Calculated properties

When MoPt9Zn2 (P4/mmm) is calculated with r2SCAN + SOC, the magnetocrystalline anisotropy constant is 0.14 MJ/m³ and the magnetic anisotropy ΔE is 0.16 meV per magnetic atom.